Calculated properties

Formula & Space group & Case & Functional & Result \\
\hline
Mg$_{4}$MnNi$_{7}$ & #10 & dopants far apart & PBEsol+DMFT & largest lasting moment of a d shell in the paramagnet 3.193 μB; largest instantaneous moment of a d shell 3.394 μB \\
La3CuNi & Cmcm & - & PBEsol+DMFT & largest lasting moment of a d shell in the paramagnet 0.113 μB; largest instantaneous moment of a d shell 1.035 μB; mass enhancement of the quasiparticles 1.092 \\
InRhCo2C & P4/mmm & - & PBEsol+DMFT & largest lasting moment of a d shell in the paramagnet 0.349 μB; largest instantaneous moment of a d shell 1.465 μB; mass enhancement of the quasiparticles 1.724 \\
CsScMnI6 & P312 & -3% biaxial strain in the (0001) plane & PBEsol+DMFT & largest lasting moment of a d shell in the paramagnet 4.833 μB; largest instantaneous moment of a d shell 4.850 μB \\
ZrNbAlC & #186 & - & PBEsol+DMFT & largest lasting moment of a d shell in the paramagnet 0.032 μB; largest instantaneous moment of a d shell 1.690 μB; mass enhancement of the quasiparticles 1.036 \\
InCoF6 & R-3 & - & PBEsol+DMFT & largest lasting moment of a d shell in the paramagnet 3.813 μB; largest instantaneous moment of a d shell 3.835 μB \\
MnGa$_{2}$S$_{4}$ & #82 & +3% (001) biaxial strain, out-of-plane dimension fixed & PBEsol+DMFT & largest lasting moment of a d shell in the paramagnet 4.805 μB; largest instantaneous moment of a d shell 4.826 μB \\
Mo$_{2}$C & #162 & - & PBEsol+DMFT & largest lasting moment of a d shell in the paramagnet 0.109 μB; largest instantaneous moment of a d shell 1.743 μB; mass enhancement of the quasiparticles 1.105 \\
BaSr$_{2}$CrF$_{8}$ & #2 & - & PBEsol+DMFT & largest lasting moment of a d shell in the paramagnet 3.932 μB; largest instantaneous moment of a d shell 3.959 μB \\
MgCu$_{2}$O$_{3}$ & #59 & sodium substituting for copper, dopant: Na, 12.5% & PBEsol+DMFT & largest lasting moment of a d shell in the paramagnet 0.820 μB; largest instantaneous moment of a d shell 0.984 μB \\
NiRhF6 & R-3 & -2.4% biaxial strain in the (0001) plane & PBEsol+DMFT & largest lasting moment of a d shell in the paramagnet 1.890 μB; largest instantaneous moment of a d shell 1.919 μB \\
Rh5Ni2 & I4/mmm & at 2 GPa & PBEsol+DMFT & largest lasting moment of a d shell in the paramagnet 0.271 μB; largest instantaneous moment of a d shell 1.318 μB; mass enhancement of the quasiparticles 1.501 \\
Sr$_{2}$PtNi$_{3}$ & #166 & same cell size and shape as Sr$_{2}$PtPd$_{3}$ & PBEsol+DMFT & largest lasting moment of a d shell in the paramagnet 0.255 μB; largest instantaneous moment of a d shell 0.974 μB; mass enhancement of the quasiparticles 1.986 \\
HfNb$_{2}$WC$_{3}$ & #160 & - & PBEsol+DMFT & largest lasting moment of a d shell in the paramagnet 0.100 μB; largest instantaneous moment of a d shell 1.685 μB; mass enhancement of the quasiparticles 1.042 \\
MgLa$_{2}$CrO$_{6}$ & #148 & +1.6% (0001) biaxial strain, out-of-plane dimension fixed & PBEsol+DMFT & largest lasting moment of a d shell in the paramagnet 1.961 μB; largest instantaneous moment of a d shell 2.298 μB \\
beta-W & - & substitutional titanium atom (14-fold site), dopant: Ti, 6.25% & PBEsol+DMFT & largest lasting moment of a d shell in the paramagnet 0.041 μB; largest instantaneous moment of a d shell 1.581 μB \\
Mn$_{14}$FeCo & #123 & - & PBEsol+DMFT & largest lasting moment of a d shell in the paramagnet 0.596 μB; largest instantaneous moment of a d shell 2.101 μB; mass enhancement of the quasiparticles 1.732 \\
CrFe2Al & F-43m & - & PBEsol+DMFT & largest lasting moment of a d shell in the paramagnet 2.200 μB; largest instantaneous moment of a d shell 2.715 μB \\
O3-NaTiS$_{2}$ & #166 & - & PBEsol+DMFT & largest lasting moment of a d shell in the paramagnet 0.405 μB; largest instantaneous moment of a d shell 1.540 μB \\
Co$_{3}$Pd$_{2}$Ni & #74 & - & PBEsol+DMFT & largest lasting moment of a d shell in the paramagnet 1.746 μB; largest instantaneous moment of a d shell 1.927 μB \\
Mn4Pt5Ni & P4/mmm & at 1.5 GPa & PBEsol+DMFT & largest lasting moment of a d shell in the paramagnet 3.991 μB; largest instantaneous moment of a d shell 4.090 μB \\
CuCoS2 & P63/mmc & - & PBEsol+DMFT & largest lasting moment of a d shell in the paramagnet 0.038 μB; largest instantaneous moment of a d shell 1.263 μB \\
ScPdGe & #157 & - & PBEsol+DMFT & largest lasting moment of a d shell in the paramagnet 0.019 μB; largest instantaneous moment of a d shell 0.766 μB \\
Cr$_{2}$RhPt & #65 & same cell size and shape as V$_{2}$RhPt & PBEsol+DMFT & largest lasting moment of a d shell in the paramagnet 2.364 μB; largest instantaneous moment of a d shell 3.022 μB \\
Ni$_{2}$Co$_{3}$Pd & #187 & under biaxial strain of -1% in the (11-20) plane & PBEsol+DMFT & largest lasting moment of a d shell in the paramagnet 1.261 μB; largest instantaneous moment of a d shell 1.764 μB; mass enhancement of the quasiparticles 2.884 \\
VPd$_{5}$ & #65 & under biaxial strain of -1.6% in the (100) plane & PBEsol+DMFT & largest lasting moment of a d shell in the paramagnet 1.092 μB; largest instantaneous moment of a d shell 2.164 μB; mass enhancement of the quasiparticles 1.680 \\
hexagonal FeGe & - & +3% uniaxial deformation along [0001], cell otherwise fixed & PBEsol+DMFT & largest lasting moment of a d shell in the paramagnet 1.299 μB; largest instantaneous moment of a d shell 2.071 μB; mass enhancement of the quasiparticles 3.194 \\
CrFeCoPb & #216 & - & PBEsol+DMFT & largest lasting moment of a d shell in the paramagnet 3.423 μB; largest instantaneous moment of a d shell 3.692 μB \\
HfAgNiCu & #47 & - & PBEsol+DMFT & largest lasting moment of a d shell in the paramagnet 0.048 μB; largest instantaneous moment of a d shell 1.013 μB; mass enhancement of the quasiparticles 1.105 \\
ZrWMoN2 & Cc & (010) surface, 7.8 Å film & PBEsol+DMFT & largest lasting moment of a d shell in the paramagnet 0.103 μB; largest instantaneous moment of a d shell 1.752 μB; mass enhancement of the quasiparticles 1.056 \\
RuWO$_{5}$ & #15 & - & PBEsol+DMFT & largest lasting moment of a d shell in the paramagnet 1.358 μB; largest instantaneous moment of a d shell 1.887 μB \\
brannerite-type ZnV$_{2}$O$_{6}$ & #12 & under biaxial strain of +3% in the (010) plane & PBEsol+DMFT & largest lasting moment of a d shell in the paramagnet 0.040 μB; largest instantaneous moment of a d shell 1.468 μB \\